Calculated properties

1. rhombohedral Co3Cu3Te8 (R-3m): r2SCAN occupation n_3d per Cu atom 9.7, copper 3d band centre (filled states only, Fermi level at zero) -3.18 eV, occupation n_3d per Co atom 8.0, cobalt 3d band centre (filled states only, Fermi level at zero) -1.82 eV, occupation n_5s per Te atom 1.8, tellurium 5s band centre (filled states only, Fermi level at zero) -11.76 eV